We ran PET-OMAD-S (machine-learned potential) on hexagonal GaN (+1.5% biaxial strain in the (0001) plane, other dimensions held) and found that its energy relative to the unstrained structure is 7.008 meV/atom and its ⟨σ_∥⟩ (tension positive) is 6.306 GPa. We ran GFN1-xTB (tight binding) on Al2PAs (space group P3m1) (+1.2% biaxial strain in the (11-20) plane) and found that its energy relative to the unstrained structure is 2.512 meV/atom and its ⟨σ_∥⟩ (tension positive) is 1.553 GPa.